Simulation summary

| Crystal | Space group | Case | Method | Remark | Substitution energy [eV] |
|---|---|---|---|---|---|
| V3Al | Pm-3n | Be substituting for Al, 1 in 8 | r²SCAN+D3(BJ)-ATM | - | 0.67 |
| Ca2GaAl2 | C2/m | Sn substituting for Ga, 1 in 6 | PBEsol | - | -0.07 |
| Zn₃Ni₂Ca | P6/mmm | Fe substitutional on Ni (FeNi), on 1 of 12 sublattice sites | N12 | doubtful: it includes the strain energy of another functional's geometry | 1.10 |
| Zn₃Zr₃N | Fd3̄m | Al substitutional on Zn (AlZn) (12-fold site), on 1 of 12 sublattice sites | vdW-DF-cx | doubtful: it includes the strain energy of another functional's geometry | -0.33 |